Computed values

Within r2SCAN+SOC, the (110) surface of Nb4VIr5 (space group P4/mmm, No. 123) (8.0 Å film) (remark: doubtful: it includes the strain energy of another functional's geometry) is found to have a surface energy σ of 2.99 J m⁻².